r2SCAN predicts that FrTcF8 in P4/nmm, tetragonal has an electron mass (along c) of 4.2 m_e.

r2SCAN predicts that Cu6GeWSe8 in P63mc has an electron mass (in the ab plane) of 0.17 m_e and an electron mass (along c) of 0.22 m_e.

r²SCAN+rVV10 gives SrCaSn2S4 in P2/m an electron mass (along a) of 0.25 m_e, an electron mass (along b) of 0.26 m_e and an electron mass (normal to the ab plane) of 0.89 m_e.

r2SCAN predicts that K3YF6 in P21/c, monoclinic has an electron mass (normal to the ab plane) of 0.58 m_e, an electron mass (along a) of 0.59 m_e and an electron mass (along b) of 0.60 m_e.

r2SCAN gives Y2InO4Br in Cmcm an electron mass (along c) of 0.39 m_e, an electron mass (along b) of 0.42 m_e and an electron mass (along a) of 0.49 m_e.

r2SCAN gives Cu2ZnF6 in Pnnm, orthorhombic an electron mass (along c) of 24 m_e and an electron mass (along a) of 30 m_e.

r²SCAN+U+rVV10 predicts that Fe2OBr3 in C2/m has an electron mass (along b) of 5.3 m_e and an electron mass (at 14° from [10−1]) of 38 m_e.

r²SCAN+rVV10 predicts that Cs2NaTl3Cl6 in C2/m, monoclinic has an electron mass (at 5° from a) of 0.50 m_e, an electron mass (along b) of 0.56 m_e and an electron mass (at 5° from the normal to the ab plane) of 0.64 m_e.

r2SCAN gives HgP2 in P43212, tetragonal an electron mass (in the ab plane) of 0.27 m_e and an electron mass (along c) of 0.22 m_e.

r2SCAN gives Ca11Si4O18S in I4/mmm, tetragonal an electron mass (in the ab plane) of 0.46 m_e and an electron mass (along c) of 0.53 m_e.

r²SCAN+rVV10 predicts that C8H8BrClO in P21/c, monoclinic has an electron mass (at 3° from the normal to the ab plane) of 2.0 m_e, an electron mass (along b) of 2.5 m_e and an electron mass (at 3° from a) of 4.4 m_e.

r²SCAN+rVV10 gives CdSnSbP in Cc an electron mass (at 13° from c) of 0.033 m_e, an electron mass (along b) of 0.050 m_e and an electron mass (at 13° from the normal to the bc plane) of 0.052 m_e.

r2SCAN gives NaCuF4 in P21/c, monoclinic an electron mass (at 14° from [101]) of 7.5 m_e, an electron mass (along b) of 13 m_e and an electron mass (at 8° from [10−1]) of 21 m_e.

r²SCAN+U predicts that Na2Mn2CrO6 in C2, monoclinic has an electron mass (at 17° from a) of 3.5 m_e, an electron mass (at 17° from the normal to the ab plane) of 5.5 m_e and an electron mass (along b) of 26 m_e.

r²SCAN+U+rVV10 gives Ga2TiF6 in C2/m, monoclinic an electron mass (at 20° from [10−1]) of 10 m_e, an electron mass (at 13° from [101]) of 20 m_e and an electron mass (along b) of 30 m_e.

r²SCAN+rVV10 gives PdSnSe3 in C2/m, monoclinic an electron mass (along b) of 0.26 m_e, an electron mass (at 8° from the normal to the ab plane) of 0.27 m_e and an electron mass (at 8° from a) of 1.1 m_e.